Calculated properties

At the r2SCAN with HSE06 band edges level, interstitial Ge in CaMgGe in Pnma (in the growth that favours it most) (remark: further charges may be stable) shows a formation energy with the Fermi level at midgap of 2.54 eV. At the r²SCAN level, tetragonal CuNiScSi<sub>2</sub> in I-4m2 shows a Si 3p orbital occupancy per atom of 3.3 and a mean energy of the filled silicon 3p states measured from the Fermi level of -3.86 eV. At the HSE06 level, the (110) surface of BaCaZnAs2 in Cmc21 (4.2 Å film) (remark: doubtful: it includes the strain energy of another functional's geometry) shows an E<sub>surf</sub> of 0.66 J/m². At the r2SCAN+rVV10 shifted to the HSE06 gap level, tetragonal HgBeTe2 in P-4m2, #115 shows a n<sub>o</sub>(589 nm) of 3.50 and a refractive index along the c axis at 589 nm of 3.59. According to HSE06, a vacancy of O next to interstitial H in α-Al2O3 in R-3c has an E<sub>b</sub> (> 0 is attractive) for Fermi level at the valence band maximum of -0.06 eV, an E<sub>b</sub> (> 0 is attractive) for Fermi level at the conduction band minimum of 0.63 eV and an E<sub>b</sub> (> 0 is attractive) for neutral defects of 2.49 eV. According to r2SCAN+SOC, electrons in the conduction band of orthorhombic PtZrGe in Pnma (remark: The undoped crystal's own electrons and holes change the coefficient by 10 μV/K or more up to 10²⁰ per cm³ at 300 K, up to 10²⁰ at 600 K and up to 10²¹ at 900 K, and the second set's often at heavier doping and lower temperature too. Those values hang on the overlap, and on giving electrons and holes the same relaxation time. HSE06 gives these bands no gap) has a peak relaxation-time-normalized power factor at 300 K of 3.7 ×10¹⁰ W/(m K² s), a peak relaxation-time-normalized power factor at 600 K of 14 ×10¹⁰ W/(m K² s) and a peak relaxation-time-normalized power factor at 900 K of 21 ×10¹⁰ W/(m K² s). According to WC, 2H delafossite AlAgO<sub>2</sub> ([0001] axis strained uniaxially by +3%) has a calculated minimum direct band gap of 1.960 eV. At the r²SCAN level, triclinic AuRhY<sub>3</sub> in P-1 shows an electronic density of states at the Fermi level N(E<sub>F</sub>) of 0.70 per eV per atom. According to r²SCAN, the monoclinic VTaO<sub>5</sub> (10-1) surface in P2<sub>1</sub>/c (outermost layer O, subsurface O, O, V, V, O and TaO<sub>3</sub>, from the bulk band edges) has a VBM depth below vacuum of 9.17 eV. At the r²SCAN level, cubic AlCoTi<sub>2</sub> in F-43m (remark: doubtful) shows a mass density of 5.248 g/cc, a ⟨d<sub>NN</sub>⟩ of 2.653 Å, a lattice parameter a of 6.126 Å and a ⟨d⟩ from the Al site to its 8 NNs of 2.653 Å. At the r²SCAN level, 4H-Ge ([0001] axis strained uniaxially by +1%) shows a mean transverse strain ε<sub>trans</sub> of -0.120 %. At the r²SCAN level, the hexagonal perovskite Nb<sub>4</sub>Ba<sub>5</sub>O<sub>15</sub> (0001) surface shows a VBM depth below vacuum of 5.06 eV. At the r2SCAN+rVV10 and r2SCAN level, C14H10O6U in C2/m shows a hole–LO-phonon Fröhlich coupling α<sub>h</sub> of 3.01, a hole-polaron binding energy E<sub>b</sub> of 169 meV and an average energy of the polar longitudinal-optic modes of 53 meV. At the PBEsol+DMFT level, tetragonal Mn<sub>2</sub>GeS<sub>4</sub> in I4<sub>1</sub>/amd shows a largest long-lived d-shell local moment in the paramagnetic state of 2.652 μ_B and a maximum short-time (τ = 0) d-shell moment of 3.023 μ_B. At the r²SCAN level, tetragonal ordered TaW<sub>0.8</sub>Mo<sub>0.2</sub> in P4/mmm shows a Bader volume averaged over Ta sites of 14.9 Å³, a Bader volume averaged over W sites of 19.0 Å³ and a Bader volume averaged over Mo sites of 17.7 Å³. According to r2SCAN+U, rhombohedral Al<sub>3</sub>MnMgLi<sub>3</sub>O<sub>8</sub> in R-3m has a cell volume per atom of 8.7 Å3/atom. At the PET-MAD-S 1.6 (machine-learned potential) level, Pb2Ge2SeSTe2 in Pm (remark: doubtful: the cells may differ in a second way, such as a distortion that only some of them made, so their differences needn't come from the stated change) shows a lowest zone-center optical phonon frequency (negative if imaginary) of 40.86 cm-1. According to r2SCAN+rVV10, monoclinic ZnRb<sub>2</sub>Br<sub>4</sub> in P2<sub>1</sub>/c (remark: without LO-TO splitting) has an ω<sub>max</sub>(Γ) of 233 cm-1. At the r2SCAN+rVV10 level, iron monosilicide (110) [P2<sub>1</sub>3]/cuprous oxide (110) [Pn-3m] shows a shortest distance across the interface of 1.71 Å. According to HSEsol, a Bi substitutional on Te (Bi<sub>Te</sub>) in rhombohedral InZnAsTe in R3m (1 of 7 replaced) (remark: doubtful) has a net spin magnetisation per cell of 1.001 μ_B. At the r²SCAN level, tetragonal CrAg<sub>6</sub>SiO<sub>8</sub> in I4<sub>1</sub>/amd (remark: may be too low, without LO-TO splitting) shows a phonon cut-off frequency ν<sub>max</sub> of 926 cm-1. At the r²SCAN level, tetragonal ULiN<sub>2</sub> in I4<sub>1</sub>/amd shows a Bader volume averaged over Li sites of 3.6 Å³, a Bader volume averaged over U sites of 16.5 Å³ and a Bader volume averaged over N sites of 16.7 Å³. At the r2SCAN+rVV10 with HSE06 band edges level, a Se vacancy (V<sub>Se</sub>) in rhombohedral ordered Cd<sub>0.8</sub>Zn<sub>0.2</sub>Se in R3m (under growth conditions most conducive to the defect, on the 3a site at (0, 0, 0.45)) (remark: further charges may be stable) shows a formation energy with the Fermi level at midgap of 1.16 eV. According to r²SCAN, orthorhombic AuRbO<sub>2</sub> in Cmcm (temperature: 600 K) has a median speed of the phonons responsible for heat conduction along the easiest heat-flow direction of 3.7 km/s and a median relaxation time of heat-carrying phonons along the highest-κ direction of 1.1 ps.